DFT results

Q: What does r2SCAN with spin–orbit coupling give for MnVS$_{4}$ (C2/m, #12)?
A: The μ$_{orb}$ of V (spins ∥ b) is -0.020 μ_B.

Task: estimate the HSE06 hybrid DFT result for β-SrBr2 (Fm-3m).
Answer: computed lowest direct bandgap 5.666 eV

Task: estimate the r2SCAN+rVV10 result for LaYHfSe$_{5}$ (P2$_{1}$/m, #11).
Answer: net magnetization 0.0 Bohr magnetons per atom

Task: estimate the HSE06 hybrid DFT result for a randomly mixed alloy of Al$_{x}$B$_{1-x}$As (x = 0.923) (F-43m, #216).
Answer: band gap from the valence band maximum to the conduction band edge near k = (0.78, 0, 0) 2.25 eV

Task: estimate the HSE06 hybrid DFT result for F in an interstitial site at the interface between NiSi(001) and the Si(001) substrate (1.12 x 10^14 cm^-2) (remark: another sort of site lies lower; a nearly equal site gives another shift; an idealized interface; the same calculation in r2SCAN failed its lab check).
Answer: n-type Schottky barrier height 0.92 eV and Schottky barrier height to p-type material, φ$_{Bp}$ 0.23 eV

Q: What does r2SCAN+rVV10 give for ordered KCaSb$_{0.5}$P$_{0.5}$ (P4mm, #99)?
A: The electron effective mass for density of states calculations is 0.88 m_0, the electron effective density of states (Nc) at 300 K is 2.1e+19 cm⁻³, the energy distance from the lowest conduction band to the next is 0.30 eV, the effective mass (holes) is 3.2 m_0, the hole density-of-states effective mass is 14 m_0 and the valence band effective density of states N$_{v}$ at 300 K is 1.3e+21 cm⁻³.

Task: estimate the r2SCAN with HSE06 band edges result for Sn vacancy in Ag2MgSnS4 (I-4) (in the growth that favours it most).
Answer: formation energy with the Fermi level at midgap 2.71 eV

Task: estimate the r2SCAN with spin–orbit coupling result for holes in Ag2BeSnSe4 (I-4) (remark: The undoped crystal's own electrons and holes change the coefficient by 10 μV/K or more up to 10¹⁸ per cm³ at 900 K, and the second set's often at heavier doping and lower temperature too. Those values hang on the gap, and on giving electrons and holes the same relaxation time. r2SCAN usually makes a gap too narrow. HSE06 gives these bands a gap of 1.39 eV).
Answer: Seebeck coefficient (1e+18 cm⁻³ doping, 600 K) 676 μV K⁻¹, Seebeck coefficient (1e+19 cm⁻³ doping, 600 K) 480 μV K⁻¹, Seebeck coefficient (1e+20 cm⁻³ doping, 600 K) 294 μV K⁻¹ and Seebeck coefficient (1e+21 cm⁻³ doping, 600 K) 142 μV K⁻¹

Task: estimate the HSE06 hybrid DFT result for CuMg$_{9}$O$_{10}$ (C2/m, #12).
Answer: ion-clamped dielectric constant 3.19, index of refraction (n) 1.78, birefringence Δn 0.029, normal-incidence reflectivity from ε$_{∞}$ 0.079 and electronic polarizability 18.7 Å³ per formula unit

Task: estimate the r2SCAN shifted to the HSE06 gap result for ordered Rb$_{0.5}$K$_{0.5}$SbO$_{2}$ (C2, #5).
Answer: threshold energy for direct absorption of 1 per micrometer 3.43 eV, computed absorption threshold measured from the band-gap energy 0.33 eV, threshold energy for direct absorption of 10 per micrometer 4.55 eV, α at 589 nm (direct transitions only) 0.00 per μm and η$_{max}$ of an ideal 0.5 μm thick solar cell (direct transitions only) 1.8 %

Task: estimate the GGA-PBEsol result for Th2C3 (I-43d).
Answer: net magnetization 0.0 Bohr magnetons per atom

Task: estimate the r2SCAN meta-GGA result for BaCu$_{3}$Zn$_{2}$ (P6/mmm, #191).
Answer: cell volume per atom 18 Å³ per atom